According to r2SCAN, La2GaGe2 (#12) has a V/N of 25.3 Å³ per atom.
At the r2SCAN level, RbScF4 (#63) shows a V/N of 17.7 Å³ per atom.